Calculated properties

When NiAs-type ScTe [P63/mmc] ((11-20) in-plane biaxial strain of +1%) is calculated with HSE06, the lowest optical phonon at the zone centre (negative if imaginary) is 118.8 cm⁻¹.

We ran r2SCAN on Mn3Nb2V [P4/mmm] and found that its lowest optical phonon at the zone centre (negative if imaginary) is 107.7 cm⁻¹.

When Al2CaZn2 [P4/mmm] is calculated with HSE06, the lowest optical phonon at the zone centre (negative if imaginary) is 131.0 cm⁻¹.

When MgNZr3 [Pmmm] is calculated with HISS, the lowest optical phonon at the zone centre (negative if imaginary) is 153.9 cm⁻¹.

When Cd3In [Pm-3m] is calculated with PET-OMAD-S (machine-learned potential), the lowest optical phonon at the zone centre (negative if imaginary) is 58.98 cm⁻¹.

When CoNiZnZr [F-43m] (+1% uniaxial deformation along [111]) is calculated with PBEsol, the lowest optical phonon at the zone centre (negative if imaginary) is 152.2 cm⁻¹.

We ran PET-MAD-S 1.6 (machine-learned potential) on Ba2SrSnSe3S [Pm] and found that its lowest optical phonon at the zone centre (negative if imaginary) is -28.52 cm⁻¹.

We ran GFN1-xTB (tight binding) on Ag2I4Te [I4/m] ((100) in-plane biaxial strain of +0.8%) and found that its lowest optical phonon at the zone centre (negative if imaginary) is 37.19 cm⁻¹.

When Bi2Ga5PSb2 [R3m] is calculated with PBEsol, the lowest optical phonon at the zone centre (negative if imaginary) is 25.28 cm⁻¹.

When GePdTi [P-62m] is calculated with PBEsol, the lowest optical phonon at the zone centre (negative if imaginary) is 85.69 cm⁻¹.

We ran r2SCAN on AlLaZn3 [I4mm] and found that its lowest optical phonon at the zone centre (negative if imaginary) is 69.48 cm⁻¹.

When AlInPt2 [Cmcm] is calculated with PBEsol, the lowest optical phonon at the zone centre (negative if imaginary) is 52.87 cm⁻¹, the electron-phonon coupling constant λ is 0.269 and the electrons' mean free path at 300 K is 16.04 nm.

When Hg3Te4Zn [Amm2] is calculated with PET-OMat-S (machine-learned potential), the lowest optical phonon at the zone centre (negative if imaginary) is 19.40 cm⁻¹.

We ran PBEsol on AuCsF6 [R-3m] and found that its lowest optical phonon at the zone centre (negative if imaginary) is -28.15 cm⁻¹, its mean electronic relative permittivity is 2.413, its long-wavelength refractive index (mean over directions) is 1.554 and its birefringence (extraordinary less ordinary index) is 0.021.

When AlEuGe2In [P3m1] is calculated with r2SCAN, the lowest optical phonon at the zone centre (negative if imaginary) is 67.83 cm⁻¹.

When MgAlIn2 [I-4m2] (+3% biaxial strain in the (001) plane, other dimensions held) is calculated with MACE-MPA-0 (machine-learned potential), the lowest optical phonon at the zone centre (negative if imaginary) is 75.49 cm⁻¹.

When Al6CuMo2Ni [Amm2] is calculated with PET-OMat-S (machine-learned potential), the lowest optical phonon at the zone centre (negative if imaginary) is 66.36 cm⁻¹.

When BrOP [P4/nmm] is calculated with HSE06+D3(BJ), the lowest optical phonon at the zone centre (negative if imaginary) is -408.3 cm⁻¹.

We ran r2SCAN on CsNaO4Os [I-4] ((100) in-plane biaxial strain of -0.5%) and found that its lowest optical phonon at the zone centre (negative if imaginary) is 71.78 cm⁻¹, its mean electronic relative permittivity is 2.462 and its long-wavelength refractive index (mean over directions) is 1.569.

We ran SevenNet-l3i5 (machine-learned potential) on F6PdRu [R-3] and found that its lowest optical phonon at the zone centre (negative if imaginary) is 108.4 cm⁻¹.

When Br6K3Sc [C2/m] is calculated with r2SCAN, the lowest optical phonon at the zone centre (negative if imaginary) is 13.58 cm⁻¹, the mean electronic relative permittivity is 2.817 and the long-wavelength refractive index (mean over directions) is 1.678.

When Ge2NbSb2Zr [P4mm] ((001) in-plane biaxial strain of -1%) is calculated with PBEsol, the lowest optical phonon at the zone centre (negative if imaginary) is 107.5 cm⁻¹.

When Be4S2Se3Zn [Imm2] is calculated with PBEsol, the lowest optical phonon at the zone centre (negative if imaginary) is 69.64 cm⁻¹, the mean electronic relative permittivity is 6.074 and the long-wavelength refractive index (mean over directions) is 2.465.

When CSn [R3m] is calculated with PBEsol, the lowest optical phonon at the zone centre (negative if imaginary) is 13.13 cm⁻¹.

When wurtz-kesterite Ag2S4SiZn is calculated with r2SCAN, the lowest optical phonon at the zone centre (negative if imaginary) is 34.10 cm⁻¹.

We ran PET-MAD-S 1.6 (machine-learned potential) on Al5BiP3Sb [R3m] (shear strain of +5.4% between the [1-100] and [0001] directions) and found that its lowest optical phonon at the zone centre (negative if imaginary) is 34.09 cm⁻¹.

We ran PET-OMAD-S (machine-learned potential) on BaN2Zn2 [P-3m1] and found that its lowest optical phonon at the zone centre (negative if imaginary) is 93.78 cm⁻¹.

We ran PET-MAD-S 1.6+D3(BJ) (machine-learned potential) on BGaP2 [R3m] and found that its lowest optical phonon at the zone centre (negative if imaginary) is 132.0 cm⁻¹.

When Zn2ScNO2 [Cmc21] (on the lattice of Zn2GaNO2) is calculated with HSE06, the lowest optical phonon at the zone centre (negative if imaginary) is 108.6 cm⁻¹.

When AuZnZr [P63/mmc] is calculated with PBEsol, the lowest optical phonon at the zone centre (negative if imaginary) is 83.23 cm⁻¹, the resistivity from phonons at 300 K (in the basal plane) is 45.77 μΩ cm, the resistivity from phonons at 300 K (along c) is 11.72 μΩ cm, the electron-phonon coupling constant λ is 0.495 and the electrons' mean free path at 300 K is 5.213 nm.

We ran SevenNet-0 (machine-learned potential) on Cu2Sb-type AlGeMn (-2% uniaxial deformation along [001]) and found that its lowest optical phonon at the zone centre (negative if imaginary) is 86.64 cm⁻¹.

We ran PET-OMat-S (machine-learned potential) on BaClH3Sr [C2/m] and found that its lowest optical phonon at the zone centre (negative if imaginary) is 66.05 cm⁻¹.